Calculated properties

Compound	Space group	Functional	Remark	Formation energy [eV per atom]
Ba4PtP	P2/m	r2SCAN+rVV10	-	-0.81
Ba₄TiBi₄	C2/c	r2SCAN+rVV10	-	-1.00
Y₂Ni₃GaSi₄	P4̄m2	r2SCAN	-	-0.79
Nb₅GaSb₂	I4/mcm	r2SCAN	-	-0.39
MgBeNH	R3̄m	rev-vdW-DF2	-	-0.81
NbS₂Cl₂	C2/m	r2SCAN+D4	-	-1.28
BaAgIn6	P4/mmm	PET-OMAD-S (machine-learned potential)	-	-0.25
SrW₅Ge₃	Pmm2	r2SCAN	-	-0.12
Ti₂CN	P4/mmm	r2SCAN	-	-1.50
MgCuAl	Fmmm	r2SCAN	-	-0.15
Mg₅BeS₃Se₃	P3m1	MS1	doubtful: it includes the strain energy of another functional's geometry	-1.35
CdLa₃O	Pm3̄m	HSE06	-	-1.36
Rb₅GdCr₄O₁₆	P2/m	r2SCAN	-	-2.26
Sc₄AuAg₂Cd	R3̄m	r2SCAN+D3(BJ)	-	-0.47
PtAu8Ag6	R-3	HSE06	doubtful: it includes the strain energy of another functional's geometry	0.00
RbPtH₂Cl₈	P1̄	r2SCAN+rVV10	-	-0.87
Al₂WO₆	P3̄1m	HSE06	-	-2.63
Sr₄Pd₅As₃	P6̄m2	r2SCAN	-	-0.93
TiNi₆Cd	P4/mmm	N12	-	-0.21
AcGeMoO₆	P312	r2SCAN+U	-	-2.55
SrTe3	P-421m	GAM	-	-0.54
IrCu5	P4/mmm	BEEF-vdW	-	0.08
Pb₂Bi₂S₇	Imma	MACE-MPA-0 (machine-learned potential)	-	-0.14
Tl2TeS4	C2/m	r2SCAN+D3(BJ)	-	-0.14